beta-Ga2O3 [C2/m], Ni on Ga's site, site 4i at 0.34 0 0.19; DD-RSH-CAM; average phonon energy for electron capture in charge state 0 79 meV